Calculated properties

Bi2CrTi6 (space group P-62m, No. 189); r²SCAN; energy above the convex hull: 77 meV per atom; E_coh: 4.12 eV atom⁻¹; electronic DOS g(EF): 0.73 per eV per atom; Sommerfeld constant without mass enhancement: 15.39 mJ/(mol K²); mass density: 7.43 g cm⁻³; SOC-corrected formation energy: -0.077 eV atom⁻¹
Nb4Au2CN (space group P-3m1); r²SCAN; energy above the convex hull: 62 meV per atom; E_coh: 6.20 eV atom⁻¹; electronic DOS g(EF): 0.49 per eV per atom; Sommerfeld constant without mass enhancement: 9.28 mJ/(mol K²); mass density: 11.05 g cm⁻³; SOC-corrected formation energy: -0.589 eV atom⁻¹
CuIr2Y3 (space group Pnma, No. 62); r²SCAN; energy above the convex hull: 25 meV per atom; E_coh: 5.78 eV atom⁻¹; electronic DOS g(EF): 0.48 per eV per atom; Sommerfeld constant without mass enhancement: 6.72 mJ/(mol K²); mass density: 9.18 g cm⁻³; SOC-corrected formation energy: -0.678 eV atom⁻¹
Pd6AlTe (space group P4/mmm); r²SCAN; energy above the convex hull: 64 meV per atom; E_coh: 4.21 eV atom⁻¹; electronic DOS g(EF): 0.46 per eV per atom; Sommerfeld constant without mass enhancement: 8.64 mJ/(mol K²); mass density: 10.55 g cm⁻³; SOC-corrected formation energy: -0.396 eV atom⁻¹
Ce3LiRb4S8 (space group R-3m, No. 166); r2SCAN+rVV10; energy above the convex hull: 29 meV per atom; E_coh: 4.53 eV atom⁻¹; electronic DOS g(EF): 0.91 per eV per atom; Sommerfeld constant without mass enhancement: 34.4 mJ/(mol K²); mass density: 3.82 g cm⁻³
Ga3CoSr2 (space group P63/mmc, No. 194); r²SCAN; energy above the convex hull: 176 meV per atom; E_coh: 3.10 eV atom⁻¹; electronic DOS g(EF): 0.47 per eV per atom; Sommerfeld constant without mass enhancement: 6.60 mJ/(mol K²); mass density: 5.64 g cm⁻³
RhNi8La3 (space group R-3m, No. 166); r²SCAN; energy above the convex hull: 16 meV per atom; E_coh: 4.86 eV atom⁻¹; electronic DOS g(EF): 0.58 per eV per atom; Sommerfeld constant without mass enhancement: 16.4 mJ/(mol K²); mass density: 8.88 g cm⁻³
Rh3Y (space group R-3m, No. 166); r²SCAN; energy above the convex hull: 6 meV per atom; E_coh: 5.70 eV atom⁻¹; electronic DOS g(EF): 0.91 per eV per atom; Sommerfeld constant without mass enhancement: 8.56 mJ/(mol K²); mass density: 9.65 g cm⁻³
V5W2Ir (space group I4/mmm); r²SCAN; energy above the convex hull: 31 meV per atom; E_coh: 6.10 eV atom⁻¹; electronic DOS g(EF): 0.41 per eV per atom; Sommerfeld constant without mass enhancement: 7.76 mJ/(mol K²); mass density: 12.19 g cm⁻³; SOC-corrected formation energy: -0.289 eV atom⁻¹
NbNi14Sb (space group P4/mmm); r²SCAN; energy above the convex hull: 60 meV per atom; E_coh: 4.67 eV atom⁻¹; electronic DOS g(EF): 1.20 per eV per atom; Sommerfeld constant without mass enhancement: 45.1 mJ/(mol K²); mass density: 9.41 g cm⁻³; SOC-corrected formation energy: -0.042 eV atom⁻¹
CaLa5Te6 (space group C2/m); r2SCAN+rVV10; energy above the convex hull: 17 meV per atom; E_coh: 5.04 eV atom⁻¹; electronic DOS g(EF): 0.54 per eV per atom; Sommerfeld constant without mass enhancement: 15.4 mJ/(mol K²); mass density: 6.21 g cm⁻³; SOC-corrected formation energy: -1.832 eV atom⁻¹
Sr12Ga6Sn (space group Im-3); r²SCAN; energy above the convex hull: 79 meV per atom; E_coh: 2.57 eV atom⁻¹; electronic DOS g(EF): 0.76 per eV per atom; Sommerfeld constant without mass enhancement: 34.2 mJ/(mol K²); mass density: 3.79 g cm⁻³; SOC-corrected formation energy: -0.366 eV atom⁻¹
K(NH3)2S (space group C2/c); r2SCAN+rVV10; energy above the convex hull: 53 meV per atom; E_coh: 3.23 eV atom⁻¹; electronic DOS g(EF): 0.00 per eV per atom; Sommerfeld constant without mass enhancement: 0.0 mJ/(mol K²); mass density: 1.55 g cm⁻³
SnPt6Sb (space group P4/mmm, No. 123); r²SCAN; energy above the convex hull: 81 meV per atom; E_coh: 5.23 eV atom⁻¹; electronic DOS g(EF): 0.38 per eV per atom; Sommerfeld constant without mass enhancement: 7.20 mJ/(mol K²); mass density: 17.77 g cm⁻³; SOC-corrected formation energy: -0.210 eV atom⁻¹
AgIr3Sc4 (space group P4/mmm, No. 123); r²SCAN; energy above the convex hull: 0.0 meV per atom; E_coh: 5.97 eV atom⁻¹; electronic DOS g(EF): 0.34 per eV per atom; Sommerfeld constant without mass enhancement: 6.48 mJ/(mol K²); mass density: 10.29 g cm⁻³; SOC-corrected formation energy: -0.918 eV atom⁻¹
ZrLaN2 (space group R-3m, No. 166); r²SCAN; energy above the convex hull: 0.0 meV per atom; E_coh: 6.56 eV atom⁻¹; electronic DOS g(EF): 0.27 per eV per atom; Sommerfeld constant without mass enhancement: 2.60 mJ/(mol K²); mass density: 7.33 g cm⁻³